{"compound": "PtBa2", "space_group": "Pnma", "method": "r²SCAN", "net magnetic moment [μB/formula unit]": 0.00}
{"compound": "MnZrLuB6", "space_group": "P6mm", "method": "r²SCAN", "magnetic moment per formula unit [μB]": 2.77}
{"compound": "Ga3InS6", "space_group": "Pc", "method": "r2SCAN+rVV10", "total magnetic moment [μB per formula unit]": 0.00}
{"compound": "Al2Co4MnCr", "space_group": "P4/mmm", "method": "r²SCAN", "remark": "another spin order may be lower", "magnetic moment [μB/formula unit]": 7.07}
{"compound": "Rh3Cr", "space_group": "P63/mmc", "method": "r²SCAN", "magnetic moment [μB per formula unit]": 0.00}
{"compound": "Ni2Co2Fe3Mn", "space_group": "Fmmm", "method": "DFT-LDA", "remark": "another spin order may be lower", "magnetic moment [μB per formula unit]": 16.09}
{"compound": "CsPdPtGe2", "space_group": "I-4m2", "method": "r²SCAN", "magnetic moment per formula unit [μB]": 0.00}
{"compound": "Zr11Lu2C12", "space_group": "P-3", "method": "r²SCAN", "remark": "the magnetic order is undecided", "magnetic moment [μB/formula unit]": 0.34}
{"compound": "Na4PoO5", "space_group": "P-1", "method": "r²SCAN", "net magnetic moment per formula unit [μB]": 0.00}
{"compound": "Re3H", "space_group": "P6322", "method": "r²SCAN", "total magnetic moment [μB per formula unit]": 0.00}
{"compound": "Ho2ScRu2Si3", "space_group": "Cmcm", "method": "GGA-PBEsol", "remark": "4f moments left out", "magnetic moment [μB per formula unit]": 0.00}
{"compound": "InFeCuO4", "space_group": "P2/m", "method": "r2SCAN+U+rVV10", "magnetic moment [μB per formula unit]": 0.00}
{"compound": "HgBrCl", "space_group": "Pnma", "method": "r2SCAN+D4", "total spin moment per formula unit [μB]": 0.00}
{"compound": "BaPt4GaGe", "space_group": "Cmmm", "method": "r2SCAN+rVV10", "total magnetic moment per formula unit [μB]": 0.00}
{"compound": "W4FeNiP6", "space_group": "C2/m", "method": "GGA-PBE", "magnetic moment [μB/formula unit]": 0.00}
{"compound": "NpAlF6", "space_group": "Fm-3m", "method": "r²SCAN", "magnetic moment [μB/formula unit]": 4.0}
{"compound": "dysprosium orthoborate", "space_group": "R-3c", "method": "r²SCAN", "remark": "4f moments left out", "net magnetic moment per formula unit [μB]": 0.00}
{"compound": "Au2Cd2O7", "space_group": "Fd-3m", "method": "r2SCANh", "net moment [μB per formula unit]": 0.00}
{"compound": "RbTaB6O12", "space_group": "R-3", "method": "r2SCAN+rVV10", "magnetic moment [μB per formula unit]": 0.00}
{"compound": "BaNi3Ag2", "space_group": "P6/mmm", "method": "r²SCAN", "net moment [μB per formula unit]": 0.95}
{"compound": "C16H24Br4CuN2", "space_group": "C2", "method": "optB86b-vdW+U", "remark": "another spin order may be lower", "total spin moment [μB/formula unit]": 1.00}
{"compound": "ZrCo2Al5", "space_group": "I4/mmm", "method": "r²SCAN", "net magnetic moment [μB/formula unit]": 0.46}
{"compound": "Be2LiKH6", "space_group": "C2", "method": "r²SCAN", "net moment [μB/formula unit]": 0.00}
{"compound": "Zr2ON2", "space_group": "C2/m", "method": "r²SCAN", "magnetic moment [μB per formula unit]": 0.00}
{"compound": "MgPd2Cu", "space_group": "P4/mmm", "method": "r²SCAN", "magnetic moment per formula unit [μB]": 0.00}
{"compound": "U3Pa3LiS8", "space_group": "R-3m", "method": "r²SCAN", "net magnetic moment [μB/formula unit]": 2.65}
{"compound": "Sn2Mn3V3", "space_group": "Pm", "method": "r²SCAN", "remark": "doubtful; another spin order may be lower", "magnetic moment per formula unit [μB]": 6.77}
{"compound": "ZrVSb", "space_group": "I4/mmm", "method": "r²SCAN", "net moment per formula unit [μB]": 0.00}
{"compound": "PtTe4", "space_group": "P4/nbm", "method": "r2SCAN+D4", "net magnetic moment [μB/formula unit]": 0.00}
{"compound": "Y2AsTeS2", "space_group": "P-4m2", "method": "r2SCAN+rVV10", "total spin moment [μB per formula unit]": 0.00}
{"compound": "CuK3Cl5", "space_group": "I422", "method": "r2SCAN+U+rVV10", "magnetic moment [μB per formula unit]": 1.00}
{"compound": "TaV4Ga3", "space_group": "Immm", "method": "r²SCAN", "magnetic moment [μB/formula unit]": 0.00}